Calculated properties

Ca3Cu2Ga4 (C2/m)
functional: r²SCAN
L* (CIELAB colour): 81
colour parameter a*: 1
CIE b*: 0.00
colour coordinate C* (CIELAB): 1

HfSnO4 (Amm2)
functional: r²SCAN
bulk modulus K: 216 GPa

Sr2MgP2 (Ibam)
functional: r²SCAN+rVV10 and r²SCAN
dimensionless Fröhlich coupling strength for electrons: 1.09
electron polaron binding energy Ep: 37 meV
electron polaron mass: 0.50 m₀
hole polaron coupling constant (Froehlich alpha): 1.28
polaron binding energy Ep (holes): 43 meV
effective mass of the hole polaron: 0.68 m₀

Sr2AuSn (P4/mmm)
functional: r²SCAN
ε2 at 3 eV excluding the intraband (Drude) term: 6.9
ε2 at 5 eV excluding the intraband (Drude) term: 3.6

TiCuZnGa (Pmmm)
functional: r²SCAN
magnitude of CQ(Cu): 9.04 MHz
highest pure quadrupole resonance frequency of copper: 4.72 MHz
Vzz at the Zn nucleus: 3.88 ×10²¹ V/m²
Zn-site field-gradient asymmetry parameter: 0.19
magnitude of CQ(Zn): 11.4 MHz
highest pure quadrupole resonance frequency of zinc: 3.41 MHz

Ge3TeSe2 (Cmc2_1)
functional: r²SCAN+rVV10
remark: elastically unstable
elastic constant C11: 65.1 GPa
elastic constant C12: 11.2 GPa
elastic constant C13: 1.5 GPa
elastic constant C22: 20.9 GPa
elastic constant C23: -2.2 GPa
elastic constant C33: 69.5 GPa

CsCuS4 (P212121)
functional: r²SCAN+rVV10 shifted to the HSE06 gap
photon energy at which the direct absorption coefficient reaches 1 μm⁻¹: 2.87 eV
calculated blueshift of the absorption onset from the bandgap: 0.03 eV
photon energy at which the direct absorption coefficient reaches 10 μm⁻¹: 2.93 eV
direct-transition absorption coefficient α(589 nm): 0.00 per μm
ideal solar cell efficiency η (thickness L = 0.5 μm, direct absorption): 6.1 %

ScSbTe3 (Pnma), missing scandium atom (VSc)
functional: r²SCAN+rVV10 with HSE06 band edges
ZPL energy for electron capture by the +1 charge state: 0.59 eV
classical energy barrier to non-radiative electron capture by the defect in charge state +1: 0.01 eV

Nb3Ga2C (P4_132)
functional: rev-vdW-DF2
remark: doubtful: it includes the strain energy of another functional's geometry
formation enthalpy: -0.46 eV per atom

ZrTiCu (P4/mmm)
functional: r²SCAN
mean Bader charge on zirconium atoms: 0.41 e
mean Bader charge on titanium atoms: 0.81 e
mean Bader charge on copper atoms: -1.22 e

ScIrGe (Pnma)
functional: r²SCAN with spin–orbit coupling
remark: The undoped crystal's own electrons and holes change the coefficient by 10 μV/K or more up to 10²¹ per cm³ at 300 K, up to 10²¹ at 600 K and up to 10²¹ at 900 K, and the second set's often at heavier doping and lower temperature too. Those values, of which some even have their sign reversed, hang on the overlap, and on giving electrons and holes the same relaxation time. HSE06 gives these bands no gap
thermopower S (undoped, c direction, 300 K): 34 μV K⁻¹
thermopower S (undoped, c direction, 600 K): 56 μV K⁻¹
thermopower S (undoped, c direction, 900 K): 59 μV K⁻¹

C10H2F4 (P2_1/c)
functional: r²SCAN+rVV10
electron DOS effective mass: 11 m₀
CB effective density of states at 300 K: 9.1e+20 per cm³
energy separation between the two lowest conduction bands: 0.00 eV
effective mass of a hole (m*h): 4.0 m₀
effective hole mass for density of states calculations: 3.9 m₀
effective density of states in the valence band at 300 K: 1.9e+20 per cm³